Calculated properties

Formula, Symmetry, Case, Theory, Result
La2Co3Ru, "Cm, No. 8", Ru-99 Mossbauer data, DFT (r2SCAN), isomer shift against Ru metal (Ru) 0.03 mm/s; quadrupole coupling (Ru) -0.47 mm/s; field gradient Vzz (Ru) -6.11 ×10²¹ V/m²; field gradient's asymmetry (Ru) 0.85
Li4RuSbO6, "C2, No. 5", Ru-99 Mossbauer data, DFT (r2SCAN), isomer shift against Ru metal (Ru) -0.58 mm/s; quadrupole coupling (Ru) -1.43 mm/s; field gradient Vzz (Ru) -18.4 ×10²¹ V/m²; field gradient's asymmetry (Ru) 0.08
Mg2RuH6, "Fm-3m, No. 225", Ru-99 Mossbauer data, DFT (r2SCAN), isomer shift against Ru metal (Ru) -0.08 mm/s; quadrupole coupling (Ru) 0.00 mm/s
RuPdAl2, "P4/mmm, No. 123", Ru-99 Mossbauer data, DFT (r2SCAN), isomer shift against Ru metal (Ru) -0.53 mm/s; quadrupole coupling (Ru) 0.00 mm/s; field gradient Vzz (Ru) 0.011 ×10²¹ V/m²; field gradient's asymmetry (Ru) 0.00
CaFeRuSi2, "I-4m2, No. 119", Ru-99 Mossbauer data, DFT (r2SCAN), isomer shift against Ru metal (Ru) -0.25 mm/s; quadrupole coupling (Ru) 0.04 mm/s; field gradient Vzz (Ru) 0.52 ×10²¹ V/m²; field gradient's asymmetry (Ru) 0.00
Ru4InSb12, Im-3, 99Ru Mössbauer spectrum, DFT (r2SCAN), isomer shift against Ru metal (Ru) -0.50 mm/s; quadrupole coupling (Ru) 0.41 mm/s; field gradient Vzz (Ru) 5.24 ×10²¹ V/m²; field gradient's asymmetry (Ru) 0.00
YRuAl3, "Pm-3m, No. 221", Ru-99 Mossbauer data, DFT (r2SCAN), isomer shift against Ru metal (Ru) -0.27 mm/s; quadrupole coupling (Ru) 0.21 mm/s; field gradient Vzz (Ru) 2.66 ×10²¹ V/m²; field gradient's asymmetry (Ru) 0.00
LaRu2Ga2, "I4/mmm, No. 139", Ru-99 Mossbauer data, DFT (r2SCAN), isomer shift against Ru metal (Ru) 0.05 mm/s; quadrupole coupling (Ru) 0.71 mm/s; field gradient Vzz (Ru) 9.17 ×10²¹ V/m²; field gradient's asymmetry (Ru) 0.00